DFT results

| crystal | symmetry | method | result |
|---|---|---|---|
| Mg2AuZn | P21/m | r2SCAN meta-GGA | mean Bader charge (Mg) 1.54 e; mean Bader charge (Au) -2.27 e; mean Bader charge (Zn) -0.81 e |
| Sc3AgO | Cmcm | r2SCAN meta-GGA | mean Bader charge (Sc) 1.33 e; mean Bader charge (Ag) -2.21 e; mean Bader charge (O) -1.58 e |
| ScZrCo2 | P4/mmm | r2SCAN meta-GGA | mean Bader charge (Sc) 1.47 e; mean Bader charge (Zr) 1.33 e; mean Bader charge (Co) -1.40 e |
| Fe3Co2Ir | Cmmm | r2SCAN meta-GGA | mean Bader charge (Fe) 0.46 e; mean Bader charge (Co) -0.15 e; mean Bader charge (Ir) -1.09 e |
| KNaAgPS4 | I-4 | r2SCAN meta-GGA | mean Bader charge (K) 0.84 e; mean Bader charge (Na) 0.86 e; mean Bader charge (Ag) 0.43 e; mean Bader charge (P) 1.54 e; mean Bader charge (S) -0.92 e |
| Ru2Rh4Pt3 | C2/m | r2SCAN meta-GGA | mean Bader charge (Ru) 0.34 e; mean Bader charge (Rh) 0.07 e; mean Bader charge (Pt) -0.32 e |
| C10H12N4OS | P-1 | r2SCAN+rVV10 | mean Bader charge (C) 0.26 e; mean Bader charge (H) 0.15 e; mean Bader charge (O) -1.15 e; mean Bader charge (N) -0.81 e; mean Bader charge (S) -0.04 e |
| Y3CoIn3Si2 | P-62m | r2SCAN meta-GGA | mean Bader charge (Y) 1.58 e; mean Bader charge (Co) -0.85 e; mean Bader charge (In) -0.25 e; mean Bader charge (Si) -1.57 e |
| BaRhIrSi2 | I-4m2 | r2SCAN meta-GGA | mean Bader charge (Ba) 1.30 e; mean Bader charge (Rh) -0.90 e; mean Bader charge (Ir) -1.67 e; mean Bader charge (Si) 0.64 e |
| Nb3In | P4/mmm | r2SCAN meta-GGA | mean Bader charge (Nb) 0.26 e; mean Bader charge (In) -0.79 e |
| Ag6Zn4Al | Cmcm | r2SCAN meta-GGA | mean Bader charge (Ag) -0.39 e; mean Bader charge (Zn) 0.28 e; mean Bader charge (Al) 1.25 e |
| Ce2Ni3Os | R-3m | r2SCAN meta-GGA | mean Bader charge (Ce) 1.15 e; mean Bader charge (Ni) -0.43 e; mean Bader charge (Os) -1.03 e |